First-principles data

Formula & Symmetry & Theory & Result \\
\hline
GaCu$_{2}$AgTe$_{4}$ & I-42m, tetragonal & r2SCAN+rVV10 & energy above the convex hull 36 meV/atom; E$_{coh}$ 3.22 eV/atom; D(E$_{F}$) 0.61 per eV per atom; unrenormalized Sommerfeld coefficient γ$_{0}$ 11.60 mJ/(mol K²); density 6.25 g/cm^3; formation enthalpy with spin-orbit coupling -0.157 eV/atom \\
NbInS$_{2}$ & P6$_{3}$/mmc, hexagonal & r²SCAN & energy above the convex hull 0.0 meV/atom; E$_{coh}$ 4.73 eV/atom; D(E$_{F}$) 0.41 per eV per atom; unrenormalized Sommerfeld coefficient γ$_{0}$ 3.88 mJ/(mol K²); density 5.40 g/cm^3 \\
Al$_{3}$Zn$_{4}$AuY$_{2}$ & P-4m2, tetragonal & r²SCAN & energy above the convex hull 78 meV/atom; E$_{coh}$ 3.29 eV/atom; D(E$_{F}$) 0.35 per eV per atom; unrenormalized Sommerfeld coefficient γ$_{0}$ 8.3 mJ/(mol K²); density 6.45 g/cm^3; formation enthalpy with spin-orbit coupling -0.462 eV/atom \\
PuPa$_{5}$N$_{6}$ & C2/m, monoclinic & r²SCAN & energy above the convex hull 7 meV/atom; E$_{coh}$ 7.08 eV/atom; D(E$_{F}$) 0.58 per eV per atom; unrenormalized Sommerfeld coefficient γ$_{0}$ 16.6 mJ/(mol K²); density 13.58 g/cm^3; formation enthalpy with spin-orbit coupling -1.784 eV/atom \\
LaMgAuGa & F-43m & r²SCAN & energy above the convex hull 118 meV/atom; E$_{coh}$ 3.61 eV/atom; D(E$_{F}$) 0.38 per eV per atom; unrenormalized Sommerfeld coefficient γ$_{0}$ 3.56 mJ/(mol K²); density 7.84 g/cm^3; formation enthalpy with spin-orbit coupling -0.634 eV/atom \\
Cu2NiTi3S8 & R-3m & r²SCAN & energy above the convex hull 0.0 meV/atom; E$_{coh}$ 4.72 eV/atom; D(E$_{F}$) 0.08 per eV per atom; unrenormalized Sommerfeld coefficient γ$_{0}$ 2.5 mJ/(mol K²); density 3.96 g/cm^3 \\
Ag3Zn2 & C2/c & r²SCAN & energy above the convex hull 17 meV/atom; E$_{coh}$ 2.34 eV/atom; D(E$_{F}$) 0.26 per eV per atom; unrenormalized Sommerfeld coefficient γ$_{0}$ 3.05 mJ/(mol K²); density 9.48 g/cm^3 \\
antiperovskite AlEr$_{3}$C & - & r²SCAN & energy above the convex hull 0.0 meV/atom; D(E$_{F}$) 0.09 per eV per atom; unrenormalized Sommerfeld coefficient γ$_{0}$ 1.10 mJ/(mol K²); density 8.08 g/cm^3 \\